Computed values

Q: What does RPA@r2SCAN give for SrInBi₂ in P4/mmm?
A: The ΔHf is -0.46 eV per atom.

Task: estimate the WC result for KLiTlSb in R3m.
Answer: ΔHf -0.37 eV per atom

Task: estimate the SCAN result for ZrNbFe₂P₂ in Pmn2₁ (remark: doubtful: it includes the strain energy of another functional's geometry).
Answer: ΔHf -0.91 eV per atom

Task: estimate the r2SCAN+rVV10 result for KCuPaSe₄ in P2₁/m.
Answer: ΔHf -1.21 eV per atom

Q: What does r2SCAN+U give for Ba₃Mn₂ZrO₉ in P6₃/mmc?
A: The ΔHf is -2.94 eV per atom.

Q: What does r2SCAN give for La2Pd4Zn5 in Fmmm?
A: The ΔHf is -0.65 eV per atom.

Task: estimate the PBEsol result for orthorhombic EuCrO₃ (remark: not the ground state).
Answer: ΔHf -2.62 eV per atom

In experiments on Li2S (Fm-3m), the formation enthalpy is -446.9 kJ/mol, or -1.544 eV/atom (cubic, 298 K).
Task: estimate the LDA result for antifluorite Li2S in Fm-3m.
Answer: ΔHf -1.43 eV per atom

Q: What does PBEsol give for Be₆CdHgTe₈ in F4̄3m?
A: The ΔHf is -0.27 eV per atom.

Task: estimate the optPBE-vdW result for Ga₈P₄As₃Sb in P3m1.
Answer: ΔHf -0.31 eV per atom

Q: What does AM05 give for Fe3PtPdNi7 in Pmmm (remark: doubtful: it includes the strain energy of another functional's geometry)?
A: The ΔHf is -0.07 eV per atom.

Task: estimate the PET-OMAD-S (machine-learned potential) result for SiGe₃ in P3m1.
Answer: ΔHf 0.01 eV per atom